Simulation summary

| Compound | Space group | Theory | RPA exfoliation energy [meV/Å²] |
|---|---|---|---|
| SiNF | Pmn21 | the RPA on parting layers (on PBEsol's orbitals, with r2SCAN+rVV10's spacing and relaxation) | 13.7 |